formula & space group & system & functional & result & experiment \\
\hline
CsNbMoN$_{4}$ & P31c & - & DFT-r2SCAN & density 4.22 g/cm³; energy above competing phases 33 meV/atom; cohesive energy 5.29 eV/atom & - \\
BaSmIr & P4/nmm & - & DFT-r2SCAN & volume 30.4 Å³/atom & - \\
K$_{2}$Li$_{2}$(SeO$_{3}$)(SeO$_{4}$) & Pc & - & evGW0 from r²SCAN & least direct gap by evGW0 7.85 eV & - \\
rhombohedral BiI3 & R-3 & - & DFT-HSE06 & theoretical band gap 3.15 eV & band gap = 1.7 eV \\
Hf$_{2}$TcRh & Fm$\bar{3}$m & - & DFT-r2SCAN & net moment 0.00 μB/atom & - \\
Na$_{3}$TaO$_{4}$ & C2/m & gap: HSE06, wavelength: 589, thickness: 500 & r²SCAN with independent particles and HSE06's gap, at long wavelengths & long-wave refractive index by independent particles 1.69; long-wave birefringence by independent particles 0.014 & - \\
YbZnF$_{4}$ & I4$_{1}$/a & - & DFT-r2SCAN & energy of formation -3.32 eV/atom & - \\
KLiTe & P4/nmm & +1% uniaxial strain along [001] & DFT-HSE06 & theoretical smallest direct gap 3.224 eV & - \\
spinel Fe$_{2}$VO$_{4}$ & - & - & DFT-r2SCAN & largest atomic moment 3.63 μB; magnetisation 1.10 T; size of the spin polarisation at Fermi level 100 %; lead of parallel spins over the best other order -165 meV per magnetic atom & saturation moment per atom = 0.103 μB (spinel) \\
Sc$_{4}$Ir$_{7}$Si$_{6}$ & Im$\bar{3}$m & Sc-site Ti (Ti$_\text{Sc}$), 1 in 8 & DFT-r2SCAN & substitution energy 0.85 eV & - \\
half-Heusler ScNiSb & - & - & DFT-r2SCAN & hole mass (harmonic mean over directions) 0.319 m_e & - \\
K$_{4}$MgZnSi$_{2}$ & C2/m & - & DFT-HSE06 & theoretical band gap 0.71 eV & - \\